Simulation summary

orthorhombic Ba4Nd2Cu6O13 [Fmmm, #69] was studied in r²SCAN (remark: 4f moments left out), where its total spin moment equals 0.00 μB/formula unit.
Within optB86b-vdW, orthorhombic AsSBr [Ama2, #40] is found to have a net magnetic moment of 0.00 μB per formula unit.
Within r2SCAN+rVV10, trigonal AcO [P3m1, #156] (remark: the magnetic order is undecided) is found to have a total spin moment of 0.07 μB/formula unit.
cubic LaMgNi4 [F-43m, #216] was studied in r²SCAN (remark: the magnetic order is undecided), where its magnetic moment equals 0.7 μB per formula unit.
Within r2SCAN+rVV10, cubic Th3Ni3Sb4 [I-43d, #220] is found to have a total magnetic moment per formula unit of 0.00 μB.
Within r²SCAN, TmTaC2 [Pnma] (remark: 4f moments left out) is found to have a total magnetic moment of 0.00 μB per formula unit.
Bi2MnHfS6 [Pbcn] was studied in r2SCAN+rVV10, where its magnetic moment equals 0.00 μB per formula unit.
Fe2C [Pnnm] was studied in PBE, where its total spin moment equals 3.2 μB per formula unit.
Within r2SCANh, monoclinic Na2ZnNiO4 [P2/c, #13] is found to have a total spin moment per formula unit of 0.00 μB.
tetragonal Zn2SiTe4 [I-4, #82] was studied in HSE06, where its net magnetic moment equals 0.00 μB per formula unit.
Within r2SCAN+rVV10, tetragonal cesium niobate [P4mm, #99] is found to have a net moment of 0.00 μB per formula unit.
Within PBEsol, cubic VPtSi [F-43m, #216] (remark: another spin order may be lower) is found to have a net moment of 0.99 μB/formula unit.
KDy2NiO5 [C2/m] was studied in r²SCAN (remark: 4f moments left out), where its total magnetic moment equals 0.75 μB per formula unit.
tetragonal FeCo5Ga2 [I4/mmm, #139] was studied in r2SCAN-L, where its total spin moment per formula unit equals 9.65 μB.
Within r2SCAN+U+rVV10, rhombohedral Rb2TlFeCl6 [R-3m, #166] is found to have a total spin moment per formula unit of 0.00 μB.
monoclinic Li3NbO3 [Pm, #6] was studied in r²SCAN, where its magnetic moment equals 0.00 μB per formula unit.
BiVWO7 [P-1] was studied in r2SCAN+rVV10, where its magnetic moment equals 0.00 μB per formula unit.
NiVO4 [P2/c] was studied in PBEsol (remark: another spin order may be lower), where its total magnetic moment equals 0.93 μB per formula unit.
tetragonal Cr2MnCo [P4mm, #99] was studied in r²SCAN, where its magnetic moment per formula unit equals 4.07 μB.
Within r²SCAN, CaBi2ZrS6 [C2/m] is found to have a total magnetic moment of 0.00 μB per formula unit.
Mg2Zn7Sn2TeO16 [C2221] was studied in r²SCAN, where its net magnetic moment equals 0.00 μB/formula unit.
Within r2SCAN+rVV10, BiAsTe3 [R3m] is found to have a net magnetic moment of 0.00 μB per formula unit.
Within r2SCAN+rVV10, orthorhombic KTl2RuCl6 [Pmmn, #59] is found to have a total magnetic moment per formula unit of 0.00 μB.
tetragonal CrNi [P4/mmm, #123] was studied in PBEsol, where its net magnetic moment equals 0.00 μB/formula unit.
trigonal Lu2CI2 [P-3m1, #164] was studied in r2SCAN+D4, where its net moment per formula unit equals 0.00 μB.
monoclinic In2O2(CN2) [P2/m, #10] was studied in r²SCAN, where its total magnetic moment equals 0.00 μB/formula unit.
Within r²SCAN, orthorhombic RbAgTe [Pmma, #51] is found to have a net magnetic moment of 0.00 μB per formula unit.
Within r²SCAN, ScGeNbO6 [P42nm] is found to have a magnetic moment of 0.00 μB per formula unit.
monoclinic Ni3Sn4 [C2/m, #12] was studied in r²SCAN, where its net magnetic moment per formula unit equals 0.00 μB.
Within LDA, tetragonal W5Fe [P4/mmm, #123] (remark: another spin order may be lower) is found to have a total spin moment per formula unit of 1.96 μB.
cubic Ni4Al3Ge [Im-3m, #229] was studied in r²SCAN, where its total spin moment per formula unit equals 0.00 μB.
Within r2SCAN+rVV10, triclinic LiMoS2 [P-1, #2] is found to have a total spin moment per formula unit of 0.00 μB.